Crystal  Functional  Remark  Result
tetragonal MoO2(100)/defect chalcopyrite ZnIn2Se4(100) stack  r²SCAN+rVV10  this method failed a lab check: work of separation  interfacial work of separation 0.76 J m-2
cubic CdTe(110)/cubic InSb(110) stack  r²SCAN+rVV10  -  interfacial work of separation 0.893 J m-2; shortest film–substrate distance 2.78 angstrom; interface dipole 0.111 eV